Computed values

When rhombohedral TbTlSe2 in No. 166 is calculated with r2SCAN+rVV10, the vibrational entropy (50 K) is 38.4 J/(mol K), the vibrational entropy (100 K) is 86.0 J/(mol K), the vibrational entropy (200 K) is 148.0 J/(mol K), the vibrational entropy (298 K) is 186.4 J/(mol K), the vibrational entropy (600 K) is 255.2 J/(mol K) and the vibrational entropy (1000 K) is 306.0 J/(mol K).

When C3H3F3NNaO3S in Pnma is calculated with r2SCAN+rVV10, the vibrational entropy (50 K) is 45 J/(mol K), the vibrational entropy (100 K) is 108 J/(mol K), the vibrational entropy (200 K) is 212 J/(mol K), the vibrational entropy (298 K) is 290 J/(mol K), the vibrational entropy (600 K) is 464 J/(mol K) and the vibrational entropy (1000 K) is 620 J/(mol K).